Formula & Space group & Theory & Result \\
\hline
Y₅Ga₂B₈ & #127 & r²SCAN & unit cell volume (Z = 2) 433.8 Å³ \\
silver(II,III) oxide (Ag₃O₄) & #14 & r²SCAN & unit cell volume (Z = 2) 182.8 Å³ \\
Zr₃Rh₂Pt & #123 & r²SCAN & unit cell volume (Z = 1) 108.0 Å³ \\
Ca2As & I4/mmm & HSE & unit cell volume (Z = 4) 331.4 Å³; volume per atom 27.62 Å³ \\
cadmium metagermanate (CdGeO₃) & #15 & HSE & unit cell volume (40 atoms) 527.7 Å³; volume per atom 13.19 Å³ \\
Sc₃Cu₂Li & #123 & WC & unit cell volume 105.8 Å³; number of formula units Z 1; volume per atom 17.63 Å³ \\
Ba₂Sr₂Se₃Te & #47 & SevenNet-0 (machine-learned potential) & unit cell volume 288.2 Å³; number of formula units Z 1; volume per atom 36.03 Å³ \\
C17H7BrMnNO4 & P-1 & r2SCAN+rVV10 & unit cell volume (Z = 2) 719.8 Å³ \\